hexagonal YNb2B6 [P6/mmm] by r²SCAN+rVV10 → conventional cell volume (Z = 1) 89.69 Å³, volume per atom 9.966 Å³
tetragonal V2AuCu [P4/mmm] by LDA → conventional cell volume 52.80 Å³, number of atoms in the cell 4, volume per atom 13.20 Å³
Al6Co2Ni [P-31m] by PET-OMat-S (machine-learned potential) → conventional cell volume 123.2 Å³, number of atoms in the cell 9
monoclinic La2TiTaO3N3 [Pc] by r2SCAN → conventional cell volume (Z = 2) 256.8 Å³